Calculated properties

compound & space group & theory & result \\
\hline
Nb3ScO6 & P-62m & DFT (r2SCAN) & unit cell volume (10 atoms) 120.0 Å³; volume per atom 12.00 Å³ \\
Sn2Cu & I4/mmm & DFT-PBE & cell volume 133.0 Å³; number of formula units Z 2; volume per atom 22.17 Å³ \\
Cu2MgCaP2 & P-3m1 & PET-OMAD-S (machine-learned potential) & unit cell volume (6 atoms) 98.02 Å³; volume per atom 16.34 Å³ \\
NbRu2Al & Fm-3m & DFT-PBEsol & conventional cell volume 229.5 Å³; number of atoms in the cell 16 \\
Ba2ZrSnO6 & Fm-3m & DFT-PBEsol & volume of the conventional unit cell 589.9 Å³; number of atoms in the cell 40 \\
Ga5Al3Ca2 & C222 & DFT (r2SCAN) & unit-cell volume (20 atoms) 395.4 Å³ \\
strontium ferrate(IV) & R-3m & r2SCAN+U & cell volume (hexagonal axes) 552.6 Å³; number of atoms in the cell 45; volume per atom 12.28 Å³ \\
La5As4Bi & R-3m & DFT (r2SCAN) & cell volume V (hexagonal axes) 932.8 Å³; number of formula units Z 3 \\
Tl4RbBr2Cl3 & Immm & HSEsol & cell volume (20 atoms) 683.0 Å³ \\
FeMnRbCl6 & F-43m & r2SCAN+U+rVV10 & conventional cell volume (36 atoms) 931.7 Å³ \\
antiperovskite InLa3O & Pm-3m & DFT (r2SCAN) & volume of the conventional unit cell 131.5 Å³; number of formula units Z 1; volume per atom 26.30 Å³ \\
HfGeO4 & I41/a & DFT-PBE & cell volume 255.4 Å³; number of formula units Z 4; volume per atom 10.64 Å³ \\
PbIn4Ge3Te4 & Pm & BEEF-vdW & unit cell volume (Z = 1) 432.7 Å³; volume per atom 36.06 Å³ \\
CaFeF4 & I4/mcm & r2SCAN+U & unit cell volume 304.3 Å³; number of atoms in the cell 24 \\
Al5Be20Co4V & I-4 & DFT (r2SCAN) & unit cell volume 541.8 Å³; number of formula units Z 2 \\
MgBeSe2 & Cm & DFT (r2SCAN) & unit cell volume (Z = 4) 341.9 Å³; volume per atom 21.37 Å³ \\
wurtzite silver iodide & - & HSEsol & volume of the conventional unit cell 136.8 Å³; number of formula units Z 2; volume per atom 34.21 Å³ \\
HfV2C2 & R-3m & PET-MAD-S 1.6 (machine-learned potential) & volume of the conventional unit cell (hexagonal axes) 172.7 Å³; number of atoms in the cell 15 \\
Ga2Co3Ge2 & R-3m & DFT-PBEsol & unit cell volume (hexagonal axes) 266.4 Å³; number of atoms in the cell 21 \\
Al3InN4 & Amm2 & DFT-PBEsol & unit-cell volume 186.2 Å³; number of formula units Z 2 \\
Ni3Pt4Mn & P4mm & PET-OMat-S (machine-learned potential) & unit-cell volume (Z = 1) 109.3 Å³; volume per atom 13.67 Å³ \\
Zr5Pb3Se & P63/mcm & DFT (r2SCAN) & cell volume 402.3 Å³; number of atoms in the cell 18; volume per atom 22.35 Å³ \\
bcc cesium & - & rVV10 & unit cell volume 200.5 Å³; number of atoms in the cell 2; volume per atom 100.2 Å³ \\
SnTiRh2 & I4/mmm & DFT (r2SCAN) & cell volume (Z = 2) 124.1 Å³ \\
V2SiN2S2 & P-6m2 & PET-MAD-S 1.6 (machine-learned potential) & unit cell volume (Z = 1) 80.36 Å³ \\
Cs3Cu4MnS8O32 & P1 & r2SCAN+U & unit cell volume (Z = 1) 707.0 Å³; volume per atom 14.73 Å³ \\
Sr2Ca2Al6O13 & Fmm2 & rigid-ion Morse (force field) & cell volume 1411 Å³; number of atoms in the cell 92; volume per atom 15.34 Å³ \\
In6Au3Ba3Si2Ge & Fmm2 & PET-OMat-S (machine-learned potential) & volume of the conventional unit cell 1574 Å³; number of formula units Z 4; volume per atom 26.24 Å³ \\
SiGe & P63/mmc & DFT (r2SCAN) & cell volume V 71.47 Å³; number of formula units Z 2; volume per atom 17.87 Å³ \\
ZrGeAs & P4/nmm & DFT-PBE & volume of the conventional unit cell 114.7 Å³; number of atoms in the cell 6; volume per atom 19.11 Å³ \\
MnAl4As4Se & R3m & hybrid DFT (HSE06) & cell volume (hexagonal axes, Z = 3) 703.2 Å³ \\
Zn2CuAs & Fm-3m & SCAN & cell volume V 238.1 Å³; number of formula units Z 4; volume per atom 14.88 Å³ \\